Calculated properties

| Formula | Symmetry | System | Functional | n(589 nm) with excitonic effects |
|---|---|---|---|---|
| GaAl6BN8 | F-43m | at 3 GPa | HSE06+BSE | 2.224 |
| Ga2 O7 Si2 | C2/m | - | HSE06+BSE | 1.859 |
| AlBN2 | P3m1 | at 5 GPa | HSE06+BSE | 2.314 |
| H1 S1 Y1 | P-6m2 | (11-20)-plane biaxial strain: -0.8% | HSE06+BSE | 3.017 |
| ordered Ca0.75Sr0.25O | Cmmm | - | HSE06+BSE | 1.988 |
| Hf1 O6 Pb2 Sn1 | Fm-3m | - | G0W0+BSE | 2.631 |